Formula; Space group; Functional; Result
orthorhombic La3Zn4Si4 (lanthanum zinc silicide); Immm; r2SCAN meta-GGA; "elastic constant (C11) 175 GPa; elastic constant (C12) 47.3 GPa; elastic constant (C13) 48.3 GPa; elastic constant (C22) 128 GPa; elastic constant (C23) 60.4 GPa; elastic constant (C33) 165 GPa"
monoclinic Ca2CN2I2; C2/m; PET-OMAD-S (machine-learned potential); formation energy -1.31 eV per atom